DFT results

When tetragonal ZrNb2Ge2 [P4/mbm] is calculated with r²SCAN, the L* is 77, the CIE 1976 a* coordinate is 2, the CIELAB b* is 3 and the metric chroma C*_ab is 3.
When cubic TiWCr2 [Fm-3m] is calculated with r²SCAN, the free-carrier plasma energy without interband screening is 5.65 eV, the lowest plasmon excitation energy is 10.71 eV, the solar absorptivity of the opaque material is 43 %, the visible light transmission (VLT) through a 10 nm film is 13 % and the avg. Im ε_inter for λ from 800 to 2500 nm is 16.
We ran r2SCAN+rVV10 on orthorhombic CsCdUTe3 [Cmcm] and found that its convex hull distance ΔE_hull is 0.0 meV per atom, its E_coh per atom is 3.65 eV per atom, its density is 6.24 g/cm³ and its formation energy per atom including spin-orbit coupling is -1.012 eV per atom.
When Ca2Pd2Cu [Immm] is calculated with SCAN+rVV10, the DOS within ~0.2 eV of E_F is 0.315 states/eV per atom.
We ran r2SCAN+rVV10 on C22H24La2O16 [P-1] and found that its formation energy is -0.84 eV per atom.
We ran r2SCAN+rVV10 with HSE06 band edges on ZrSSe on MoSSe and found that its conduction band lineup (ZrSSe measured from MoSSe) is -1.25 eV.
We ran r2SCAN+rVV10 on CmSbBr6 [C2] and found that its net magnetisation is 7 μB per formula unit and its volume magnetization μ_0M is 0.29 T.
We ran r2SCAN+rVV10 on YAg2In4 [P4/mmm] and found that its cell volume per atom is 22.8 Å³/atom.
When orthorhombic Ni2ZrSi [Cmcm] is calculated with r²SCAN, the bare plasma frequency ω_pl is 3.54 eV, the rms Fermi velocity ⟨v_F²⟩^(1/2) is 3.25 ×10⁵ m/s, the resistivity–mean free path product (ρλ) is 13.8 ×10⁻¹⁶ Ω m², the smallest principal plasma frequency is 2.69 eV, the ω_p,max is 3.92 eV and the resistivity–mean free path product along the best axis is 11.4 ×10⁻¹⁶ Ω m².
We ran r2SCAN+rVV10 on monoclinic Cs2CaAg2(SCN)6·2H2O [P21/c] and found that its mean Cs Bader volume is 38.1 Å^3, its mean Ag Bader volume is 22.1 Å^3, its mean Ca Bader volume is 12.3 Å^3, its mean C Bader volume is 11.4 Å^3, its mean O Bader volume is 19.9 Å^3 and its mean N Bader volume is 21.7 Å^3.
When orthorhombic Y3InO6 [Cmc21] is calculated with r²SCAN, the occupation n_2p per O atom is 4.9 and the occupied O 2p band centre relative to the VBM is -1.53 eV.
When trigonal Ca3EuN2I2 [P3m1] is calculated with r²SCAN, the convex hull distance ΔE_hull is 5 meV per atom, the E_coh per atom is 3.94 eV per atom, the density is 4.94 g/cm³ and the formation energy per atom including spin-orbit coupling is -1.371 eV per atom.